| Compound | Symmetry | Theory | Result |
|---|---|---|---|
| Zr<sub>7</sub>In<sub>3</sub>N<sub>2</sub> | Cmmm | r²SCAN | elastic constant (C44) 49.3 GPa; elastic constant (C55) 75.8 GPa; elastic constant (C66) 30.0 GPa |
| CaLa<sub>8</sub>Ir<sub>4</sub> | C2/m | r²SCAN | elastic constant (C11) 53.2 GPa; elastic constant (C12) 26.9 GPa; elastic constant (C13) 20.3 GPa; elastic constant (C22) 72.5 GPa; elastic constant (C23) 29.6 GPa; elastic constant (C33) 46.4 GPa |
| usovite-type Ba<sub>2</sub>CaCoV<sub>2</sub>F<sub>14</sub> | - | r2SCAN+U | elastic constant (C46) -1.3 GPa |
| Zr2B | C2/m | r²SCAN | elastic constant (C44) 96.5 GPa; elastic constant (C55) 62.0 GPa; elastic constant (C66) 60.2 GPa; elastic constant (C15) 12.2 GPa; elastic constant (C25) 5.3 GPa; elastic constant (C35) -3.2 GPa |
| MgRh5Al6 | Immm | r²SCAN | elastic constant (C11) 312 GPa; elastic constant (C12) 137 GPa; elastic constant (C13) 81.0 GPa; elastic constant (C22) 254 GPa; elastic constant (C23) 140 GPa; elastic constant (C33) 312 GPa |
| Y<sub>3</sub>Ag | P4/mmm | r²SCAN | elastic constant (C11) 91.0 GPa; elastic constant (C12) 24.5 GPa; elastic constant (C13) 33.6 GPa; elastic constant (C33) 79.0 GPa; elastic constant (C44) 36.6 GPa; elastic constant (C66) 25.4 GPa |
| La<sub>2</sub>Y<sub>3</sub>Au<sub>2</sub> | C2/m | r²SCAN | elastic constant (C44) 24.8 GPa; elastic constant (C55) 19.9 GPa; elastic constant (C66) 22.8 GPa; elastic constant (C15) -0.5 GPa; elastic constant (C25) 2.4 GPa; elastic constant (C35) 3.6 GPa |
| WMo<sub>3</sub> | P2/m | r²SCAN | elastic constant (C46) 24.9 GPa |
| Y<sub>2</sub>AgIn<sub>2</sub> | C2/m | r²SCAN | elastic constant (C11) 116 GPa; elastic constant (C12) 43.9 GPa; elastic constant (C13) 42.5 GPa; elastic constant (C22) 113 GPa; elastic constant (C23) 55.0 GPa; elastic constant (C33) 104 GPa |
| Zr5Zn | C2/m | r²SCAN | elastic constant (C46) -6.0 GPa |
| RhSi<sub>2</sub> | Cmce | r²SCAN | elastic constant (C11) 291 GPa; elastic constant (C12) 139 GPa; elastic constant (C13) 139 GPa; elastic constant (C22) 280 GPa; elastic constant (C23) 145 GPa; elastic constant (C33) 278 GPa |
| BaMgS<sub>2</sub> | Pmmn | r2SCAN+rVV10 | elastic constant (C44) 30.0 GPa; elastic constant (C55) 17.0 GPa; elastic constant (C66) 39.5 GPa |